Simulation summary

- double perovskite cesium silver antimony chloride [Fm-3m, cubic]: PET-OMat-S (machine-learned potential) unit-cell volume (40 atoms) 1274 Å³, volume per atom 31.85 Å³
- cubic Mg6BiSbN [F-43m, cubic]: HSE06 hybrid DFT unit-cell volume 715.7 Å³, number of formula units Z 4
- rhombohedral mercuric oxide (HgO) [R3m, rhombohedral]: r2SCAN meta-GGA unit-cell volume (hexagonal axes, Z = 9) 312.2 Å³, volume per atom 17.35 Å³
- orthorhombic hafnium zirconium titanium oxide (HfZr2TiO8) [Amm2, orthorhombic]: MACE-MPA-0+D3(BJ) (machine-learned potential) unit-cell volume 265.7 Å³, number of formula units Z 2
- Lu2O3 [Pnma]: r2SCAN meta-GGA unit-cell volume 238.6 Å³, number of atoms in the cell 20
- LiIn5S4Se4 [P-42m]: HSE06 hybrid DFT unit-cell volume 380.0 Å³, number of atoms in the cell 14
- orthorhombic strontium indium germanide (Sr4In3Ge) [Pmm2, orthorhombic]: r2SCAN meta-GGA unit-cell volume (Z = 1) 274.2 Å³
- tetragonal In2ScPd3 intermetallic [P4/mmm, tetragonal]: PET-OMat-S (machine-learned potential) unit-cell volume 108.9 Å³, number of formula units Z 1
- orthorhombic indium gallium sulfide (InGaS2) [Pmn2_1, orthorhombic]: DFT (PBEsol) unit-cell volume 170.3 Å³, number of formula units Z 2
- tetragonal zinc selenide (ZnSe) [P4_2/mnm, tetragonal]: DFT (PBEsol) unit-cell volume 188.4 Å³, number of atoms in the cell 8, volume per atom 23.54 Å³
- Zr2InC MAX phase [P6_3/mmc, hexagonal]: DFT (PBEsol) unit-cell volume 143.4 Å³, number of atoms in the cell 8, volume per atom 17.92 Å³
- zircon-type holmium orthovanadate: DFT (PBEsol) unit-cell volume (24 atoms) 311.0 Å³
- hexagonal gadolinium cobalt gallium boride (GdCo3GaB) [P6/mmm, hexagonal]: r2SCAN meta-GGA unit-cell volume 153.7 Å³, number of atoms in the cell 12
- C15 NbCo2 [Fd-3m]: MACE-MPA-0 (machine-learned potential) unit-cell volume 306.3 Å³, number of formula units Z 8
- rhombohedral Ca2Pt3Au intermetallic [R-3m, rhombohedral]: r2SCAN meta-GGA unit-cell volume (hexagonal axes, 18 atoms) 345.9 Å³
- tetragonal ZnY2 intermetallic [P4/mmm, tetragonal]: DFT-LDA unit-cell volume (6 atoms) 142.9 Å³, volume per atom 23.82 Å³
- cubic copper tin oxide (Cu6SnO8) [Fm-3m, cubic]: r²SCAN+U unit-cell volume 770.4 Å³, number of formula units Z 4
- orthorhombic InGeP [Pmn2_1, orthorhombic]: r²SCAN+rVV10 unit-cell volume 294.1 Å³, number of formula units Z 4, volume per atom 24.51 Å³
- monoclinic Hf3TaSe6Te2 [P2/m, monoclinic]: rev-vdW-DF2 unit-cell volume 309.0 Å³, number of formula units Z 1
- In2PSb [Pmn21]: r2SCAN meta-GGA unit-cell volume 241.3 Å³, number of formula units Z 2
- tetragonal BaMgAu2Zn intermetallic [I-4m2, tetragonal]: DFT (PBEsol) unit-cell volume (10 atoms) 231.1 Å³, volume per atom 23.11 Å³
- tetragonal lead tin selenide (Pb2SnSe3) [I4/mmm, tetragonal]: MACE-MPA-0 (machine-learned potential) unit-cell volume 352.5 Å³, number of formula units Z 2
- Ca3Nb2O8 [R-3m]: SG4 unit-cell volume (hexagonal axes) 557.7 Å³, number of formula units Z 3
- trigonal SnGe2C [P3m1, trigonal]: r²SCAN+rVV10 unit-cell volume (4 atoms) 76.28 Å³